{"compound": "BePO2F3", "space_group": "I212121", "method": "r2SCAN", "volume of the conventional unit cell [Å³]": 457.8, "number of formula units Z": 4}
{"compound": "Se2S", "space_group": "P21", "method": "HSE06+D3", "volume of the conventional unit cell [Å³]": 178.6, "number of atoms in the cell": 6, "volume per atom [Å³]": 29.76}
{"compound": "GaGeO3", "space_group": "P-31m", "method": "PBEsol", "volume of the conventional unit cell (Z = 2) [Å³]": 125.2}
{"compound": "Al3Ni3Co", "space_group": "Imm2", "method": "r2SCAN", "volume of the conventional unit cell [Å³]": 167.8, "number of formula units Z": 2, "volume per atom [Å³]": 11.98}
{"compound": "TlGa7Br8Cl8", "space_group": "P1", "method": "rev-vdW-DF2", "volume of the conventional unit cell [Å³]": 725.0, "number of atoms in the cell": 24}
{"compound": "Y2Sc3N5", "space_group": "I4/mmm", "method": "PBEsol", "volume of the conventional unit cell [Å³]": 250.7, "number of atoms in the cell": 20}
{"compound": "Ir8Mo", "space_group": "I4/mmm", "method": "PBEsol", "volume of the conventional unit cell [Å³]": 254.5, "number of formula units Z": 2, "volume per atom [Å³]": 14.14}
{"compound": "NbCoSr4O8", "space_group": "Cmmm", "method": "PBE+U", "volume of the conventional unit cell (28 atoms) [Å³]": 388.1}
{"compound": "PdPt3Cu6", "space_group": "P21/m", "method": "r2SCAN", "volume of the conventional unit cell (Z = 2) [Å³]": 261.6}
{"compound": "ZrO2", "space_group": "Fm-3m", "method": "LDA", "volume of the conventional unit cell [Å³]": 125.5, "number of atoms in the cell": 12}
{"compound": "LiRbGeF6", "space_group": "P312", "method": "WC", "volume of the conventional unit cell [Å³]": 142.4, "number of atoms in the cell": 9}
{"compound": "GaS", "space_group": "R3m", "method": "PBE+D3(BJ)", "volume of the conventional unit cell (hexagonal axes, Z = 6) [Å³]": 256.7}
{"compound": "AlTi3N2 MAX phase", "method": "r2SCAN", "volume of the conventional unit cell (12 atoms) [Å³]": 142.2, "volume per atom [Å³]": 11.85}
{"compound": "Zr2HfC3", "space_group": "Immm", "method": "SevenNet-0 (machine-learned potential)", "volume of the conventional unit cell (Z = 2) [Å³]": 155.6}
{"compound": "cubic perovskite CsCaCl3", "space_group": "Pm-3m", "method": "MS-PBEl", "volume of the conventional unit cell (Z = 1) [Å³]": 169.6}
{"compound": "Hf2N2O", "space_group": "I4/mmm", "method": "HSE06", "volume of the conventional unit cell (Z = 2) [Å³]": 173.1, "volume per atom [Å³]": 17.31}